Computed values

orthorhombic CdCu2Se2SiTe2 (space group Fmm2, orthorhombic) was studied in DD-r²SCANH with spin-orbit coupling, where its calculated VBM–CBM gap equals 1.1 eV. Ta2Nb3C4 (space group C2/m) was studied in DFT-r2SCAN, where its number of 5d electrons per tantalum atom in filled states equals 3.8, its occupied Ta 5d band centre relative to E_F equals -3.79 eV, its number of 4d electrons per niobium atom in filled states equals 4.0, its number of 2p electrons per carbon atom in filled states equals 3.2 and its occupied C 2p band centre relative to E_F equals -4.89 eV. Within r²SCAN+rVV10, C2/c Ta2O5(100) on Fm-3m Ir(111) (remark: an idealized interface; this method failed its lab check) is found to have a relaxed-ion interfacial 1/C of -2.6 m²/F and a relaxed-ion equivalent oxide thickness change ΔEOT of -0.9 Å. monoclinic C8H11N9O5 (space group P21/m, monoclinic) was studied in r²SCAN+rVV10 shifted to the HSE06 gap, where its refractive index n along [010] at λ = 589 nm equals 1.47, its real part of the refractive index at 589 nm with the electric field 3° off the a axis equals 1.99 and its refractive index approximately perpendicular to (001) at a wavelength of 589 nm equals 2.13. hexagonal S4Sb3 (space group P63/m, hexagonal) was studied in PET-OMAD-S (machine-learned potential) (remark: without LO-TO splitting), where its ω_max(Γ) equals 295 cm^-1. monoclinic As4Hf2Rh4Ti (space group Pm, monoclinic) was studied in DFT-HSE06, where its calculated VBM–CBM gap equals 0.0 eV. A (01-12)-oriented surface of rhombohedral barium hexafluoronickelate(IV) (space group R-3m, rhombohedral) (outermost layer F, subsurface 2 F) was studied in r²SCAN+U, where its specific surface energy equals 0.6 J/m^2. NaAlP2O7 (space group P21/c) was studied in r²SCAN shifted to the HSE06 gap, where its refractive index (589 nm, nearly ⊥ bc plane) equals 1.59, its refractive index n along [010] at λ = 589 nm equals 1.60 and its index of refraction at 589 nm for light polarized 10° from the c-axis equals 1.60. cubic FNSn2Sr6 (space group Fm-3m, cubic) was studied in r²SCAN+rVV10, where its first-order pressure coefficient of the electronic gap equals -40.0 meV/GPa, its calculated change in band gap per unit volumetric strain equals 1.71 eV, its calculated a_V (lowest direct gap) equals 1.71 eV and its bulk modulus (K) equals 42.8 GPa. amorphous tantalum bismuth aluminum tungsten oxide (Bi/(Ta+Bi+Al+W) = 0.21, Al/(Ta+Bi+Al+W) = 0.06, W/(Ta+Bi+Al+W) = 0.06) was studied in r²SCAN with HSE06's shift (remark: a learned potential made the glass), where its calculated Tauc optical gap equals 4.287 eV and its n (λ = 633 nm) equals 2.118. Within DFT-r2SCAN, tetragonal AgAl3Y2Zn4 (space group P-4m2, tetragonal) is found to have an unscreened free-carrier plasma energy ħω_p of 5.16 eV, a smallest principal Drude plasma energy ħω_p of 5.01 eV, a lowest bulk plasmon energy of 13.23 eV, a plasmonic quality factor −ε_1/ε_2 at 633 nm of 0.04, a solar energy absorption of an opaque layer of 39 % and a T_lum (film thickness 10 nm) of 26 %. trigonal K2SSnTe2 (space group P3m1, trigonal) was studied in DFT-r2SCAN, where its calculated VBM–CBM gap equals 0.0 eV. Within r²SCAN+rVV10, monoclinic Ba3GaSb (space group C2/m, monoclinic) is found to have a spin polarization at the Fermi level of -68 %. LaAu5Ge2 (space group Immm) was studied in DFT-r2SCAN, where its reflectivity for light of wavelength 450 nm equals 51 %, its reflectivity for light of wavelength 550 nm equals 51 %, its reflectivity for light of wavelength 633 nm equals 56 % and its reflectivity for light of wavelength 650 nm equals 56 %. orthorhombic AsLa2Pd8 (space group Amm2, orthorhombic) was studied in DFT-r2SCAN, where its average interband ε₂ between 800 and 2500 nm equals 38. Within r²SCAN+rVV10, monoclinic FePdTe4 (space group P2/m, monoclinic) is found to have a monolayer thickness between outermost atomic centers of 2.95 Å, a bulk layer spacing d of 5.40 Å and a shortest interlayer contact of 3.40 Å. Li2BeH4 (space group I-42m) was studied in r²SCAN with spin–orbit coupling, where its valence-band spin splitting equals 0.00 meV and its spin splitting Δ_CB equals 0.00 meV. Within AM05, monoclinic AsNaS2 (space group C2/c, monoclinic) is found to have an average electron effective mass of 0.36 m0. monoclinic CeO6Te2 (space group P21/c, monoclinic) was studied in DFT-r2SCAN, where its shortest Te–O distance equals 1.87 Å and its shortest Ce–O distance equals 2.23 Å. Within MS-PBEl, trigonal In4NP2Sb (space group P3m1, trigonal) is found to have a N(E) within ~0.2 eV of E_F of 0.103 states/eV per atom. Within DFT-r2SCAN, IrZn2 (space group P4/mmm) is found to have a ρλ figure of merit along the worst transport axis of 16.1 ×10⁻¹⁶ Ω m². Within DFT-PBEsol, orthorhombic BGa2N5Y2 (space group Imm2, orthorhombic) is found to have a minimum optical phonon frequency ω_min at the Γ point (imaginary modes negative) of -554.8 cm^-1. CaY3Mg8 (space group P3m1) was studied in DFT-r2SCAN, where its hyperbolic spectral bandwidth Δ(ħω) equals 0.00 eV and its average interband ε₂ between 800 and 2500 nm equals 45. TaNb3B2C2 (space group Cm) was studied in WC (remark: doubtful: it includes the strain energy of another functional's geometry), where its E_form equals -0.4 eV per atom. tetragonal Co2N4Sr5 (space group P4/ncc, tetragonal) was studied in DFT-HSE06, where its calculated VBM–CBM gap equals 1.4 eV. A (0001)-oriented surface of rhombohedral F6PtZn (space group R-3, rhombohedral) (outermost layer a half-occupied layer of Zn, subsurface 3 F) was studied in DFT-r2SCAN, where its outward relaxation of surface Zn atoms relative to the slab center equals -1.94 Å. hexagonal Cs6InS4 (space group P63mc, hexagonal) was studied in r²SCAN+rVV10, where its mean Bader effective charge Q_B of Cs equals 0.71 e, its mean Bader effective charge Q_B of In equals 1.21 e and its mean Bader effective charge Q_B of S equals -1.30 e. Li2HgSiS2Se2 (space group Ama2) was studied in DFT-HSE06, where its volume per atom equals 23 Å³/atom. Within r²SCAN+rVV10, a small hole polaron in sulvanite-type copper vanadium telluride (remark: no self-trapped carrier was found) is found to have a self-trapping energy E_ST of 0.00 eV. Within r²SCAN+rVV10, Pmmn Cu3Al(001) on I4/m Ga2Te5(101) is found to have a shortest nearest-neighbour distance across the interface of 2.38 Å and an interface dipole barrier of -0.52 eV. monoclinic Ca3Mg2Sb4 (space group C2/m, monoclinic) was studied in r²SCAN+rVV10, where its electronic density of states at the Fermi level N(E_F) equals 0.12 per eV per atom. Within r²SCAN+U+rVV10, rhombohedral K3Na8Fe(NO3)2(SO4)6·6H2O (space group R-3, rhombohedral) is found to have a N-site V_zz of -0.015 ×10²¹ V/m², an asymmetry parameter of the electric field gradient at N of 0.00, a N quadrupolar coupling magnitude of 0.0073 MHz, a position of the highest-frequency peak in the nitrogen NQR spectrum of 0.0054 MHz, a S-site V_zz of 3.17 ×10²¹ V/m² and an asymmetry parameter of the electric field gradient at S of 0.12.